Computed values

Calculations on amorphous Al32B31Si25Zr12 oxide with r2SCAN+rVV10 (remark: a learned potential made the glass) yield a vibrational entropy at 300 K of 1.74 k_B per atom and a zero-point energy of 103 meV/atom.
Calculations on Ag2ZnPtO4 in No. 162 with r2SCAN, harmonic yield a ratio of the lowest phonon gap's upper edge to its lower (1 if there is no gap) by r2SCAN of 1, a zero-point energy by r2SCAN of 58.0 meV per atom and a vibrational entropy at 298 K by r2SCAN of 195.2 J/(mol K).
Calculations on K2SrInAs2 in No. 26 with r2SCAN+rVV10 yield an energy above hull of 45 meV/atom, a cohesive energy of 2.86 eV/atom, a states at Fermi level of 0.21 per eV per atom, an unenhanced Sommerfeld coefficient of 2.94 mJ/(mol K²) and a density of 3.95 g/cm³.
Calculations on La3NiIn5 in No. 189 with r2SCAN yield an energy above hull of 9 meV/atom, a cohesive energy of 3.78 eV/atom, a states at Fermi level of 0.44 per eV per atom, an unenhanced Sommerfeld coefficient of 9.36 mJ/(mol K²) and a density of 7.30 g/cm³.
With a learned potential, harmonic, on a structure that the potential relaxed and DFT didn't, we obtain for Au in No. 63 a ratio of the lowest phonon gap's upper edge to its lower (1 if there is no gap) by a learned potential of 1, a zero-point energy by a learned potential of 17.8 meV per atom and a vibrational entropy at 298 K by a learned potential of 46.6 J/(mol K). When Au (fcc, Fm-3m) is measured, the standard entropy is 47.4 J/(mol K) (298.15 K).
Calculations on V2Sn3S6Se4 in No. 156 (+1% uniaxial strain along [11-20]) with PBEsol+DMFT yield an electronic heat capacity coefficient γ of 71.35 mJ/(mol K²).
Calculations on ZnAl2S4 in No. 82 with r2SCAN, quasi-harmonic to first order, at constant pressure, with the electrons' part, if any yield a heat capacity at constant pressure at 300 K by r2SCAN of 149.8 J/(mol K).
With PBEsol+DMFT, we obtain for PdCuAsO in No. 129 (+1.5% biaxial strain in the (001) plane) an electronic heat capacity coefficient γ of 9.708 mJ/(mol K²).
Calculations on Ba4LaIn5 in No. 123 with r2SCAN yield an energy above hull of 53 meV/atom, a cohesive energy of 2.95 eV/atom, a states at Fermi level of 0.57 per eV per atom, an unenhanced Sommerfeld coefficient of 13.4 mJ/(mol K²) and a density of 5.63 g/cm³.
Calculations on Hf2B3 in No. 63 with r2SCAN yield an energy above hull of 7 meV/atom, a cohesive energy of 7.21 eV/atom, a states at Fermi level of 0.23 per eV per atom, an unenhanced Sommerfeld coefficient of 2.75 mJ/(mol K²), a density of 11.67 g/cm³ and a formation energy with spin-orbit coupling of -0.957 eV/atom.
Calculations on Sc5Pd4Pt in No. 123 with r2SCAN yield an energy above hull of 8 meV/atom, a cohesive energy of 5.21 eV/atom, a states at Fermi level of 0.58 per eV per atom, an unenhanced Sommerfeld coefficient of 13.8 mJ/(mol K²), a density of 7.87 g/cm³ and a formation energy with spin-orbit coupling of -0.984 eV/atom.
Calculations on γ-brass Au5Cd8 with r2SCAN yield an energy above hull of 48 meV/atom, a cohesive energy of 2.14 eV/atom, a states at Fermi level of 0.14 per eV per atom, an unenhanced Sommerfeld coefficient of 4.3 mJ/(mol K²), a density of 12.51 g/cm³ and a formation energy with spin-orbit coupling of -0.166 eV/atom.
Calculations on Sc2In in No. 194 with r2SCAN yield a vibrational entropy (50 K) of 12.0 J/(mol K), a vibrational entropy (100 K) of 39.0 J/(mol K), a vibrational entropy (200 K) of 81.3 J/(mol K), a vibrational entropy (298 K) of 109.2 J/(mol K), a vibrational entropy (600 K) of 160.2 J/(mol K) and a vibrational entropy (1000 K) of 198.3 J/(mol K).
Calculations on Cs3CoBr5 in No. 140 with harmonic phonons (r2SCAN+U, with PBEsol+U's Born charges) yield a ratio of the lowest phonon gap's upper edge to its lower (1 if there is no gap) by r2SCAN+U of 1.8, a zero-point energy by r2SCAN+U of 14.9 meV per atom, a vibrational entropy at 298 K by r2SCAN+U of 492.3 J/(mol K) and a harmonic heat capacity at 298 K by r2SCAN+U of 220.5 J/(mol K).
With r2SCAN, we obtain for Ca2FeIr2 in Immm an energy above hull of 11 meV/atom, a cohesive energy of 4.97 eV/atom, a states at Fermi level of 0.83 per eV per atom, an unenhanced Sommerfeld coefficient of 9.80 mJ/(mol K²), a density of 8.58 g/cm³ and a formation energy with spin-orbit coupling of -0.352 eV/atom.
Calculations on Hf7Si in No. 69 with PET-MAD, harmonic, at constant volume, on a structure that the potential relaxed and DFT didn't yield a harmonic heat capacity at 298 K by a learned potential of 190.4 J/(mol K).
With PBEsol+DMFT, we obtain for Pt4CoRhCu8 in No. 10 an electronic heat capacity coefficient γ of 82.80 mJ/(mol K²).
Calculations on Ag2CdGeTeSe3 in No. 8 with r2SCAN+rVV10 yield a vibrational entropy (50 K) of 82.4 J/(mol K), a vibrational entropy (100 K) of 167.2 J/(mol K), a vibrational entropy (200 K) of 284.0 J/(mol K), a vibrational entropy (298 K) of 359.2 J/(mol K), a vibrational entropy (600 K) of 496.0 J/(mol K) and a vibrational entropy (1000 K) of 597.6 J/(mol K).
With PBEsol+DMFT, we obtain for Fe6CN2 in No. 162 (at 10 GPa) an electronic heat capacity coefficient γ of 69.399 mJ/(mol K²).
With r2SCAN, we obtain for Ca7Pt2Au2 in No. 44 an energy above hull of 22 meV/atom, a cohesive energy of 3.75 eV/atom, a states at Fermi level of 0.42 per eV per atom, an unenhanced Sommerfeld coefficient of 10.9 mJ/(mol K²), a density of 5.93 g/cm³ and a formation energy with spin-orbit coupling of -0.753 eV/atom.
With r2SCAN, we obtain for Mg2Zn7 in R-3m an energy above hull of 32 meV/atom, a cohesive energy of 1.61 eV/atom, a states at Fermi level of 0.25 per eV per atom, an unenhanced Sommerfeld coefficient of 5.31 mJ/(mol K²) and a density of 5.87 g/cm³.
Calculations on NpRu2Si2 in I4/mmm with r2SCAN yield an energy above hull of 0.0 meV/atom, a cohesive energy of 6.12 eV/atom, a states at Fermi level of 0.50 per eV per atom, an unenhanced Sommerfeld coefficient of 5.90 mJ/(mol K²), a density of 9.78 g/cm³ and a formation energy with spin-orbit coupling of -0.846 eV/atom.
Calculations on amorphous B0.56La0.37Si0.07O1.535 with r2SCAN+rVV10 (remark: a learned potential made the glass) yield a vibrational entropy at 300 K of 2.13 k_B per atom and a zero-point energy of 98.5 meV/atom.
Calculations on Sc6MoO12 in R-3 with r2SCAN yield an isochoric heat capacity (50 K) of 34 J/(mol K), an isochoric heat capacity (100 K) of 124 J/(mol K), an isochoric heat capacity (200 K) of 276 J/(mol K), an isochoric heat capacity (298 K) of 357 J/(mol K), an isochoric heat capacity (600 K) of 439 J/(mol K) and an isochoric heat capacity (1000 K) of 460 J/(mol K).